LDA run on HfZrO4 in P-4m2 finished: conventional cell volume (6 atoms) = 64.03 Å³
SevenNet-l3i5 (machine-learned potential) run on Mg2Zr2PdPtIn2 in P-4m2 finished: cell volume = 157.9 Å³, number of formula units Z = 1
MACE-MPA-0 (machine-learned potential) run on spinel CdIn2O4 in Fd-3m finished: cell volume = 809.5 Å³, number of formula units Z = 8, volume per atom = 14.46 Å³
HSE06 run on Mo2InC in R3m finished: unit cell volume (hexagonal axes, Z = 3) = 171.7 Å³, volume per atom = 14.30 Å³
r2SCAN run on Sr2LuRuO6 in P4/mmm (remark: not the ground state) finished: volume of the unit cell (10 atoms) = 137.6 Å³
PBEsol run on TiRuCoAl in F-43m finished: unit cell volume (Z = 4) = 204.7 Å³
MACE-MPA-0 (machine-learned potential) run on Mo2Hf2C3 in R3m finished: unit-cell volume (hexagonal axes, 21 atoms) = 262.8 Å³
revPBE+D3 run on Pd2In3 in P-3m1 finished: unit cell volume = 98.00 Å³, number of formula units Z = 1, volume per atom = 19.60 Å³
r2SCAN run on Hf3TiO8 in Immm finished: unit cell volume = 288.4 Å³, number of atoms in the cell = 24
r2SCAN run on La6FePd2 in P2_1/c finished: volume of the conventional unit cell (18 atoms) = 548.5 Å³, volume per atom = 30.47 Å³
LDA run on tellurium (Te) in P4/mmm finished: volume of the conventional unit cell = 31.39 Å³, number of atoms in the cell = 1
HSE06 run on Au4Ga3Bi3 in P3m1 finished: volume of the conventional unit cell (10 atoms) = 235.0 Å³
PET-OMat-S (machine-learned potential) run on Mg3Hg2O5 in C2/m finished: unit-cell volume (20 atoms) = 238.4 Å³, volume per atom = 11.92 Å³
HSE06+D3(BJ) run on C6H6N2OS2 in P2_1 finished: cell volume (Z = 2) = 385.3 Å³
PET-MAD-S 1.6 (machine-learned potential) run on Ti3GeO8 in C2/m finished: cell volume V (Z = 2) = 243.2 Å³
MACE-MPA-0+D3(BJ) (machine-learned potential) run on ordered Hf0.5Zr0.5NCl in R3m finished: unit cell volume (hexagonal axes, 18 atoms) = 311.7 Å³